Simulation summary

compound	space group	functional	atomic volume [Å³ per atom]
CaPt5 intermetallic	P6/mmm, No. 191	revPBE	18.8